Calculated properties

Within r2SCAN+rVV10, triclinic C<sub>28</sub>H<sub>32</sub>CdN<sub>2</sub>O<sub>4</sub>P<sub>2</sub>S<sub>4</sub> (space group P-1) is found to have a V<sub>zz</sub>(N) of -7.65 ×10²¹ V/m², an EFG asymmetry parameter η at the N site of 0.27, an unsigned quadrupole coupling constant (QCC) of N of 3.78 MHz, a highest-frequency N NQR line of 3.09 MHz, a V<sub>zz</sub>(Cd) of 3.12 ×10²¹ V/m² and an EFG asymmetry parameter η at the Cd site of 0.35. monoclinic Ag<sub>2</sub>Au<sub>4</sub>In<sub>3</sub> (space group C2/m) was studied in r2SCAN, where its V<sub>zz</sub>(Ag) equals -2.78 ×10²¹ V/m² and its EFG asymmetry parameter η at the Ag site equals 0.60. Within r2SCAN, rhombohedral La<sub>6</sub>ZrO<sub>12</sub> (space group R-3) is found to have a V<sub>zz</sub>(La) of 8.12 ×10²¹ V/m², an EFG asymmetry parameter η at the La site of 0.45, an unsigned quadrupole coupling constant (QCC) of La of 40.4 MHz, a highest-frequency La NQR line of 8.48 MHz, a V<sub>zz</sub>(Zr) of 11.5 ×10²¹ V/m² and an EFG asymmetry parameter η at the Zr site of 0.00. tetragonal NpOCl<sub>4</sub> (space group I4/m) was studied in r2SCAN+rVV10, where its V<sub>zz</sub>(O) equals 4.94 ×10²¹ V/m², its EFG asymmetry parameter η at the O site equals 0.00, its unsigned quadrupole coupling constant (QCC) of O equals 3.06 MHz, its highest-frequency O NQR line equals 0.918 MHz, its V<sub>zz</sub>(Cl) equals 7.96 ×10²¹ V/m² and its EFG asymmetry parameter η at the Cl site equals 0.10. Within r2SCAN, monoclinic BaAu<sub>4</sub>Ga (space group C2/m) is found to have a V<sub>zz</sub>(Ba) of -4.36 ×10²¹ V/m², an EFG asymmetry parameter η at the Ba site of 0.29, an unsigned quadrupole coupling constant (QCC) of Ba of 24.9 MHz, a highest-frequency Ba NQR line of 12.6 MHz, a V<sub>zz</sub>(Ga) of -5.88 ×10²¹ V/m² and an EFG asymmetry parameter η at the Ga site of 0.25. Within r2SCAN, TiCoRhIr (space group Pmmm) is found to have a V<sub>zz</sub>(Rh) of -7.77 ×10²¹ V/m² and an EFG asymmetry parameter η at the Rh site of 0.81. monoclinic TlCrHfSe<sub>4</sub> (space group P2/m) was studied in r2SCAN+rVV10, where its V<sub>zz</sub>(Hf) equals 3.16 ×10²¹ V/m², its EFG asymmetry parameter η at the Hf site equals 0.26, its unsigned quadrupole coupling constant (QCC) of Hf equals 258 MHz and its highest-frequency Hf NQR line equals 54.8 MHz. Na4Ag2AsP (space group Amm2) was studied in r2SCAN, where its V<sub>zz</sub>(Ag) equals -20.8 ×10²¹ V/m², its EFG asymmetry parameter η at the Ag site equals 0.35, its V<sub>zz</sub>(As) equals -5.40 ×10²¹ V/m², its EFG asymmetry parameter η at the As site equals 0.57, its unsigned quadrupole coupling constant (QCC) of As equals 40.6 MHz and its highest-frequency As NQR line equals 21.4 MHz.